Computed values

Cs<sub>2</sub>Sb<sub>4</sub>Te<sub>9</sub>Zn<sub>2</sub> (C2/m, No. 12)
functional: HSEsol
remark: the crystal is unstable
exothermicity of the O<sub>2</sub> uptake reaction: 5.48 eV per molecule